crystal; space group; method; remark; result
Hf2SnN MAX phase; P63/mmc; DFT-PBE; -; net magnetic moment 0.00 μB per formula unit
orthorhombic KNaLuF5; C2221, #20; r2SCAN+rVV10; -; M_tot per f.u. 0.00 μB
Ca3Al3N5; P-1; DFT-r2SCAN; -; total magnetic moment 0.00 μB/formula unit
triclinic Mo2(PO4)3; P-1, #2; r2SCAN+U; -; magnetic moment per formula unit 0.00 μB
orthorhombic CoNiInSb; Pmma, #51; DFT-HSE06; "doubtful: the cells may be in different spin or electronic states, so their differences needn't come from the stated change; another spin order may be lower"; total magnetic moment per formula unit 1.42 μB
KNa2AuO2; Pnnm; DFT-PBE; -; magnetic moment per formula unit 0.00 μB
cubic Sc2TcH6; Fm-3m, #225; DFT-r2SCAN; the magnetic order is undecided; total magnetic moment per formula unit 0.64 μB
monoclinic CaPb2TeO6; P21/c, #14; DFT-r2SCAN; -; magnetic moment per formula unit 0.00 μB
trigonal Pb6As2S9; P-3, #147; DFT-r2SCAN; -; M_tot per f.u. 0.00 μB
tetragonal Mn2Ir3Pt3B2; P4mm, #99; DFT-r2SCAN; another spin order may be lower; magnetic moment 10.24 μB per formula unit
β-Ag2MoO4; -; r2SCAN+rVV10; -; net magnetic moment 0.00 μB/formula unit
Cr3Si-type Ti3Pt; -; DFT-r2SCAN; the magnetic order is undecided; magnetic moment per formula unit 0.5 μB